First-principles data

When BaSr3Zn (Pm-3m, #221) is calculated with r²SCAN, the magnetic moment is 0.00 μB/formula unit.
When Hf2Te5 (R-3m) is calculated with r2SCAN+rVV10, the magnetic moment is 0.00 μB/formula unit.
We ran PBEsol on Cd7Ga (P-6m2, #187) and found that its magnetic moment is 0.00 μB/formula unit.
When VIrSi (P-62m) is calculated with r²SCAN (remark: another spin order may be lower), the magnetic moment is 1.81 μB/formula unit.